{"formula": "AgLiAl2Se4", "sg": "#82", "xc": "PBE0+SOC", "bulk modulus K [GPa]": 47}
{"formula": "In3Ga2AlSb6", "sg": "#115", "xc": "PET-OMat-S (machine-learned potential)", "bulk modulus K [GPa]": 40}
{"formula": "Ca8In2Ge", "sg": "#12", "xc": "r²SCAN", "bulk modulus K [GPa]": 28}
{"formula": "InGa5As6", "sg": "P3m1", "xc": "GFN1-xTB (tight binding)", "bulk modulus K [GPa]": 59}
{"formula": "Sr2CaAu2", "sg": "#127", "xc": "r²SCAN", "bulk modulus K [GPa]": 38}
{"formula": "YNbS4", "sg": "#15", "xc": "MACE-MPA-0 (machine-learned potential)", "bulk modulus K [GPa]": 57}
{"formula": "TiNiAl6", "sg": "C2/m", "case": "C2/m order with 83% unlike pairs", "xc": "MEAM (force field)", "remark": "doubtful: it relaxed to a cell whose proportions differ from the given one's by over 8%", "bulk modulus K [GPa]": 119}
{"formula": "Zr5Sn3Se", "sg": "#193", "xc": "r²SCAN", "bulk modulus K [GPa]": 117}
{"formula": "Mg2Rh4GaSi", "sg": "#123", "xc": "MACE-MPA-0 (machine-learned potential)", "bulk modulus K [GPa]": 169}
{"formula": "Na2GeMoN4", "sg": "I-4", "xc": "HSE06", "bulk modulus K [GPa]": 81}
{"formula": "Mo3NiB3", "sg": "#63", "xc": "r²SCAN", "bulk modulus K [GPa]": 319}
{"formula": "Sr2Th3Ge3C", "sg": "#193", "xc": "r²SCAN", "bulk modulus K [GPa]": 67}